Simulation summary

| formula | space group | lab value | functional | result |
|---|---|---|---|---|
| monoclinic Zn₃V₂TeO₁₀ | No. 14 | Zn3V2TeO10 (phase not stated): band gap 2.96 eV (monoclinic) | HSE06 | calculated band gap Eg 4.27 eV |
| C2/c MgGeO3(110) on R3m InGaZnO4(11-20) | - | - | r2SCAN+rVV10 | work of separation 1.05 J/m²; minimum interfacial distance 1.94 angstrom; interface dipole potential 0.429 eV |
| orthorhombic yttrium oxytungstate | No. 19 | - | r2SCAN | Kurtz–Perry effective second-harmonic generation coefficient dKP 0.51 pm/V; maximum second-order NLO coefficient d for co-polarized fundamental and SH waves 0.69 pm/V; Miller's delta 0.014 pm/V |
| orthorhombic BeZnTe₂ | No. 33 | - | PBEsol | formation enthalpy -0.37 eV per atom |
| V2MoCr8 | C2/m | - | r2SCAN | intraband plasma frequency 3.88 eV; vF,rms 3.97 ×10⁵ m/s; ρλ 14.2 ×10⁻¹⁶ Ω m²; lowest plasma frequency ωp 2.86 eV; maximum Drude plasma frequency 5.17 eV; resistivity scaling figure of merit ρλ for the best axis 7.65 ×10⁻¹⁶ Ω m² |
| tetragonal Ca₂Au₄Zn₃Sn | No. 115 | - | r2SCAN | mean net atomic charge of Ca from Bader analysis 1.48 e; mean net atomic charge of Au from Bader analysis -1.03 e; mean net atomic charge of Zn from Bader analysis 0.29 e; mean net atomic charge of Sn from Bader analysis 0.31 e |
| β-Ga₀.₅Al₁.₅O₃/β-Al₀.₅In₀.₂₅Ga₁.₂₅O₃ heterojunction, strained to β-Al₁.₂₅In₀.₂₅Ga₀.₅O₃ (001) | - | - | a dielectric-dependent hybrid+SOC | conduction-band offset (β-Al0.5In0.25Ga1.25O3 minus β-Ga0.5Al1.5O3) -1.139 eV; calculated band gap of β-Ga0.5Al1.5O3 6.751 eV; calculated band gap of β-Al₀.₅In₀.₂₅Ga₁.₂₅O₃ 5.242 eV |
| rhombohedral La₂GaTe | No. 166 | - | r2SCAN | density ρ 5.975 g/cm3; mean nearest-neighbour distance 3.189 angstrom; unit-cell parameter a 4.380 angstrom; lattice parameter c 23.84 angstrom; min. NN distance for Ga 3.161 angstrom |
| tetragonal La₂IrPdC | No. 123 | - | r2SCAN | ρλ figure of merit along the worst transport axis 22.9 ×10⁻¹⁶ Ω m² |
| tetragonal BaSr₄Zn | No. 123 | - | r2SCAN | width of the photon-energy range with hyperbolic dispersion 0.00 eV; mean ε2 over 800–2500 nm (interband only, no Drude term) 25 |
| tetragonal Sr₂YbAsCl₃ | No. 123 | - | HSE06 | calculated band gap Eg 2.06 eV |
| K3MoO4 | P-1 | - | r2SCAN+U | formation enthalpy -1.99 eV per atom |